DFT results

| Crystal | Space group | System | Method | Remark | Surface energy γ [J m⁻²] | experiment |
|---|---|---|---|---|---|---|
| cubic AsB | F-43m | (211) facet | r2SCAN | may be polar | 1.91 | - |
| MgSO4 | R-3c | (10-14) surface | r2SCAN | - | 0.39 | - |
| tetragonal AuZr$_{2}$ | I4/mmm | (001) facet | r²SCAN+rVV10 | - | 1.78 | - |
| hexagonal In$_{3}$Y$_{5}$ | P6$_{3}$/mcm | (10-10) facet | PBE | - | 1.00 | - |
| monoclinic Al$_{2}$Cu$_{3}$ | C2/m | (001) facet, 10.3 Å film | PBEsol | - | 1.55 | - |
| double perovskite Ba2YSbO6 | Fm-3m | (210) surface | r2SCAN | - | 1.37 | - |
| hexagonal Sn$_{4}$Zr$_{5}$ | P6$_{3}$/mcm | (10-11) facet | r2SCAN | - | 1.53 | - |
| Cs2SnBrF5 | I4mm | (301) surface | r²SCAN+rVV10 | - | 0.18 | - |
| hexagonal CoSnTh | P-62m | (11-21) facet, no spin | r²SCAN+rVV10 | - | 1.44 | - |
| orthorhombic AlLaMg | Imma | (101) facet | r2SCAN | - | 1.04 | - |
| Ti2CN | R-3m | (11-20) surface, 7.5 Å film | PBEsol | - | 3.44 | - |
| orthorhombic CrSi$_{6}$Ta$_{2}$ | C222 | (001) facet, 19.4 Å film | PBE | doubtful: it includes the strain energy of another functional's geometry | 2.21 | - |
| alpha-SSn | Pnma | (010) facet, 4.0 Å film | PET-OMat-S (machine-learned potential) | - | 0.21 | - |
| orthorhombic NiScSi$_{2}$ | Cmcm | (131) facet, no spin | r2SCAN | - | 1.45 | - |
| cubic Cu | Fm-3m | (001) facet, 14.3 Å film | BLYP | doubtful: it includes the strain energy of another functional's geometry | 0.87 | Cu (Fm-3m): mean surface energy 1.73 J/m² (at high temperature, zero creep) |
| La3CuSiS7 | P63 | (10-12) surface | r2SCAN | - | 0.74 | - |